Simulation summary

Ag6NiF8 [R-3]; r2SCAN+U and HSE06; electronic permittivity: 3.28; ionic permittivity: 7.07; refractive index: 1.81; birefringence: 0.046; reflectance below the gap: 0.083; electronic polarisability: 21.0 Å³ per formula unit
TbCuSO₇H₃ [Pnma]; r2SCAN and HSE06; electronic permittivity: 2.80; ionic permittivity: 4.89; refractive index: 1.67; birefringence: 0.045; reflectance below the gap: 0.064; electronic polarisability: 12.3 Å³ per formula unit